First-principles data

Ir2MgSn (#123), Ir-193 Moessbauer spectrometry by DFT-r2SCAN => Ir IS vs. Ir metal -1.06 mm/s
ScCoIrGa (F-43m), 193Ir Mössbauer spectrum by DFT-r2SCAN => Ir IS vs. Ir metal 0.43 mm/s
Au3IrNb12 (#47), Ir-193 Moessbauer spectrometry by DFT-r2SCAN => Ir IS vs. Ir metal 1.66 mm/s
La3Ir2Sn7 (Cmmm), 193Ir Mössbauer spectrum by DFT-r2SCAN => Ir IS vs. Ir metal -0.50 mm/s
Fe4IrMo (#216), Ir-193 Moessbauer spectrometry by DFT-r2SCAN => Ir IS vs. Ir metal 0.25 mm/s, ΔEQ(Ir) 0.00 mm/s
AuCIrSr2 (#123), Ir-193 Moessbauer spectrometry by DFT-r2SCAN => Ir IS vs. Ir metal 1.85 mm/s
Br12IrSe2 (#12), Ir-193 Moessbauer spectrometry by r2SCAN+rVV10 => Ir IS vs. Ir metal -1.09 mm/s
Cs3IrK2O6 (#12), Ir-193 Moessbauer spectrometry by DFT-r2SCAN => Ir IS vs. Ir metal 1.38 mm/s
Zr2IrP (P21/m), 193Ir Mössbauer spectrum by DFT-r2SCAN => Ir IS vs. Ir metal 2.00 mm/s
AuIrZr4 (#123), Ir-193 Moessbauer spectrometry by DFT-r2SCAN => Ir IS vs. Ir metal 1.66 mm/s
MgIrPdGa (F-43m), 193Ir Mössbauer spectrum by DFT-r2SCAN => Ir IS vs. Ir metal -0.55 mm/s, ΔEQ(Ir) 0.00 mm/s
IrLa2Ni (#11), Ir-193 Moessbauer spectrometry by DFT-r2SCAN => Ir IS vs. Ir metal 2.57 mm/s
AuIrLa2 (#11), Ir-193 Moessbauer spectrometry by DFT-r2SCAN => Ir IS vs. Ir metal 2.61 mm/s
Co6Ni3Ir (P21/m), 193Ir Mössbauer spectrum by DFT-r2SCAN => Ir IS vs. Ir metal 1.03 mm/s
CaIrGe (P21/c), 193Ir Mössbauer spectrum by DFT-r2SCAN => Ir IS vs. Ir metal 0.05 mm/s
FeIrSi (#62), Ir-193 Moessbauer spectrometry by DFT-r2SCAN => Ir IS vs. Ir metal 0.03 mm/s